At the r2SCAN+rVV10 level, TlI3 (thallous triiodide) in R-3m, #166 shows a me* of 0.34 m_0.